{"formula": "orthorhombic Rh₃AgCu₂Al₂", "sg": "Pmmm, orthorhombic", "case": "uniaxial strain ε = -0.8% along [010]", "xc": "HSE06", "cell volume per atom [Å^3/atom]": 13.4}
{"formula": "InGaSb₂(100) [zincblende (110)] on top of SnSb₂Te₄(0001)", "xc": "r2SCAN+rVV10", "ideal work of separation (W_sep) [J/m^2]": 0.228, "d_min (film–substrate) [Å]": 3.34, "interfacial dipole energy [eV]": 0.0392}
{"formula": "tetragonal Sr₅TeSe₄(1 1 0) surface", "sg": "I4/m, tetragonal", "case": "terminated by half a layer of SrTe over SrSe", "xc": "r2SCAN+rVV10", "energy of occupied surface states above the valence band maximum [eV]": 0.23, "scalar surface stress ½ Tr f (positive if tensile) [N/m]": 0.6}
{"formula": "tetragonal BaRhIrSb₂", "sg": "I4̄m2, tetragonal", "xc": "r2SCAN+rVV10", "unscreened plasma energy of the conduction electrons [eV]": 3.88, "smallest principal value of unscreened ħω_p [eV]": 3.70, "lowest plasmon excitation energy [eV]": 11.81, "solar absorptance at zero transmittance [%]": 50, "light transmittance τ_v of a 10 nm layer [%]": 36, "hyperbolic spectral bandwidth Δ(ħω) [eV]": 0.00}
{"formula": "tetragonal LiSr₂BiO", "sg": "P4/mmm, tetragonal", "xc": "SevenNet-0+D3(BJ) (machine-learned potential)", "softest optical mode frequency at q = 0 (negative if unstable) [cm-1]": -45.81}
{"formula": "Y2Ga3Al3", "sg": "R-3m", "xc": "r²SCAN", "interband part of Im ε(ω) at a photon energy of 3 eV": 16, "interband part of Im ε(ω) at a photon energy of 5 eV": 7.5}
{"formula": "HgCl", "sg": "I4/mmm", "experiment": "band gap 3.5 eV", "xc": "HSE06", "theoretical band gap [eV]": 4.03}
{"formula": "orthorhombic Y₄AlSi₃", "sg": "Pmm2, orthorhombic", "xc": "r²SCAN", "elastic shear modulus [GPa]": 63.0, "tensile modulus [GPa]": 152, "Poisson ratio": 0.21, "density [g/cm3]": 4.29, "bulk modulus of elasticity [GPa]": 85.8, "universal anisotropy factor A_U": 0.36}
{"formula": "wolframite-type ScNbO4", "sg": "P2/c", "case": "+1% biaxial strain in the (001) plane", "xc": "PBEsol", "strain energy per atom [meV atom⁻¹]": 2.051, "average in-plane stress (tensile positive) [GPa]": 2.811}
{"formula": "monoclinic Cs₂SrP₂O₇", "sg": "C2/c, monoclinic", "xc": "r2SCAN+rVV10", "ΔE_f [eV per atom]": -2.78}
{"formula": "SrBi₂Ta₂O₉(100) with a Zr₃Al₃C₅(0001) overlayer", "xc": "r2SCAN+rVV10 with HSE06 band edges", "remark": "this method failed a lab check: a barrier's change between two metals on one substrate", "Schottky barrier height for electrons [eV]": 0.376, "Schottky barrier height for holes [eV]": 3.36}
{"formula": "a-Si₁₄.₈La₁₃.₇Al₈.₅O₆₃", "xc": "r2SCAN+rVV10", "remark": "a learned potential made the glass; this method failed its lab check; its conductivities tend to be low", "Allen-Feldman thermal conductivity at 300 K [W/m·K]": 0.676, "heat diffusivity at 300 K [mm²/s]": 0.330}